{"formula": "MgP2O6", "sg": "C2/c", "case": "at 300 K", "xc": "r²SCAN", "50% quantile of the κL-weighted phonon frequency distribution [1/cm]": 80, "90% quantile of the κL-weighted phonon frequency distribution [1/cm]": 311}